First-principles data

According to r²SCAN, cerium yttrium thorium nitride (Ce3Y2ThN6) (space group C2/m) has a magnetic moment of 0.00 μB/atom. At the r²SCAN level, Cu2SiTe2S (space group Cmc2_1) shows a volume of 22.8 Å³/atom. According to r²SCAN, In7Ga4 (space group P-6m2) has a mean Bader charge (In) of 0.14 e and a mean Bader charge (Ga) of -0.24 e. According to r2SCAN+rVV10, cesium thallium mercury chloride (CsTl2HgCl5) (space group I4/mcm) has a volume of 29.9 Å³/atom.